DFT results

Compound  Symmetry  Case  Theory  Lattice strain Δd/d0 of the (11-20) planes [%]
trigonal MgAgCl3 (magnesium silver chloride)  P-31m  under biaxial strain of -1.2% in the (11-20) plane  r²SCAN  0.908